[r2SCAN+rVV10] CsMnP2Se7 [C2, #5]: distance to the convex hull = 32 meV/atom, E_coh per atom = 3.26 eV per atom, total DOS at the Fermi energy = 0.19 per eV per atom, γ_band = 4.8 mJ/(mol K²), density = 4.24 g/cc
[r²SCAN] NiIr [Pmma, #51]: distance to the convex hull = 90 meV/atom, E_coh per atom = 5.82 eV per atom, total DOS at the Fermi energy = 1.20 per eV per atom, γ_band = 5.66 mJ/(mol K²), density = 16.73 g/cc, ΔHf (incl. SOC) = 0.051 eV per atom
[r²SCAN] ScCu2As2 [P-3m1]: distance to the convex hull = 10 meV/atom, E_coh per atom = 4.14 eV per atom, total DOS at the Fermi energy = 0.40 per eV per atom, γ_band = 4.70 mJ/(mol K²), density = 6.25 g/cc
[r²SCAN] AlB [R3m, #160]: distance to the convex hull = 97 meV/atom, E_coh per atom = 4.84 eV per atom, total DOS at the Fermi energy = 0.17 per eV per atom, γ_band = 0.80 mJ/(mol K²), density = 2.83 g/cc
[r²SCAN] r-TiAl2: distance to the convex hull = 0.0 meV/atom, E_coh per atom = 4.43 eV per atom, total DOS at the Fermi energy = 0.33 per eV per atom, γ_band = 2.31 mJ/(mol K²), density = 3.59 g/cc; vs observed: density 3.512 g/cm³ (X-ray density)
[r²SCAN] MoNi4Pd [F-43m, #216]: distance to the convex hull = 24 meV/atom, E_coh per atom = 4.75 eV per atom, total DOS at the Fermi energy = 0.79 per eV per atom, γ_band = 11.22 mJ/(mol K²), density = 10.22 g/cc
[r²SCAN] Zn3In5 [P-1, #2]: distance to the convex hull = 65 meV/atom, E_coh per atom = 2.00 eV per atom, total DOS at the Fermi energy = 0.34 per eV per atom, γ_band = 6.48 mJ/(mol K²), density = 7.02 g/cc
[r²SCAN] In2Ta2NbSe6 [R32, #155]: distance to the convex hull = 7 meV/atom, E_coh per atom = 4.68 eV per atom, total DOS at the Fermi energy = 0.30 per eV per atom, γ_band = 7.7 mJ/(mol K²), density = 7.08 g/cc, ΔHf (incl. SOC) = -0.825 eV per atom
[r²SCAN] LaAu6Al3 [P1, #1]: distance to the convex hull = 46 meV/atom, E_coh per atom = 4.06 eV per atom, total DOS at the Fermi energy = 0.30 per eV per atom, γ_band = 7.2 mJ/(mol K²), density = 11.9 g/cc, ΔHf (incl. SOC) = -0.557 eV per atom
[r²SCAN] IrCu3Zn [P2_1/m, #11]: distance to the convex hull = 105 meV/atom, E_coh per atom = 4.05 eV per atom, total DOS at the Fermi energy = 0.40 per eV per atom, γ_band = 4.75 mJ/(mol K²), density = 11.88 g/cc, ΔHf (incl. SOC) = 0.008 eV per atom
[r²SCAN] Sc4CSe2 [Cmmm, #65]: distance to the convex hull = 87 meV/atom, E_coh per atom = 5.35 eV per atom, total DOS at the Fermi energy = 0.67 per eV per atom, γ_band = 11.06 mJ/(mol K²), density = 4.01 g/cc
[r²SCAN] Sr3Pt3Zn8 [Immm, #71]: distance to the convex hull = 78 meV/atom, E_coh per atom = 2.93 eV per atom, total DOS at the Fermi energy = 0.41 per eV per atom, γ_band = 13.6 mJ/(mol K²), density = 7.90 g/cc, ΔHf (incl. SOC) = -0.473 eV per atom